First-principles data

1. HfTaAg in P4/nmm, #129, Zr at the Ta position (ZrTa), substituted fraction x = 1/8: MACE-MPA-0 (machine-learned potential) substitution energy 0.26 eV
2. In₄GaP₄Sb in Cm, #8, Se at the P position (SeP) (site 2 of 4), substituted fraction x = 1/12: PBEsol substitution energy 0.19 eV
3. AgCu₂O₄ in C2/c, #15, Pt at the Cu position (PtCu), substituted fraction x = 1/8: r2SCAN substitution energy -0.05 eV
4. Rb2ZnPo2 in Ibam, Ga substituting for Zn, 1 in 6: r2SCAN substitution energy 0.82 eV
5. Mg₄Pd₂Sn₅ in P2/m, #10, Cd at the Sn position (CdSn) (site 2 of 3), substituted fraction x = 1/15: r2SCAN (remark: doubtful) substitution energy -0.20 eV
6. LiZr3 in I4/mmm, Hf substituting for Li, 1 in 8: vdW-DF3-opt1 (remark: doubtful: it includes the strain energy of another functional's geometry) substitution energy -0.53 eV
7. TiNbMoGa in P4mm, #99, Pb at the Ga position (PbGa), substituted fraction x = 1/8: r²SCAN+SOC substitution energy 1.54 eV
8. Ca₂IrPt₃Al₄ in C222, #21, Sn at the Al position (SnAl) (site 1 of 3), substituted fraction x = 1/12: MACE-MPA-0 (machine-learned potential) substitution energy 0.85 eV
9. ordered Ta₀.₅Nb₀.₅Al in P4/mmm, #123, W at the Ta position (WTa), substituted fraction x = 1/8: PET-OMat-S (machine-learned potential) substitution energy 0.72 eV
10. Sr2FeGa3 in P63/mmc, Ni substituting for Fe, 1 in 6: r2SCAN (remark: not the ground state; doubtful) substitution energy -0.70 eV
11. MgIn₂Se₄ in I-4, #82, Hg at the In position (HgIn) (site 1 of 2), substituted fraction x = 1/10: MACE-MPA-0 (machine-learned potential) substitution energy 1.41 eV
12. ScRh2Ni in P4/mmm, Fe substituting for Rh, 1 in 16: PET-OMat-S (machine-learned potential) substitution energy 0.78 eV
13. YSc2O4 in Cmcm, P substituting for O (next to 2 Sc and 2 Y), 1 in 24: HSE06 substitution energy 5.17 eV
14. Ti₂Ag in I4/mmm, #139, Ca at the Ti position (CaTi), substituted fraction x = 1/18: HSE06 substitution energy 1.85 eV
15. SrV₃O₇ in Pmmn, #59, Nb at the vanadium position (Nb_V) (9-fold site), substituted fraction x = 1/12: HSE06 (remark: doubtful: it includes the strain energy of another functional's geometry) substitution energy 0.64 eV
16. α-SnS in Pnma, Rh substituting for Sn, 1 in 16: r²SCAN+rVV10 substitution energy 1.32 eV